Q: What does AM05 give for orthorhombic GeS2 (Fdd2) (remark: it relaxed far from the starting structure)?
A: The conventional cell volume is 2086 Å³ and the number of formula units Z is 24.

Q: What does r2SCAN give for InGa4P5 (R3m)?
A: The conventional cell volume (hexagonal axes, 30 atoms) is 639.5 Å³.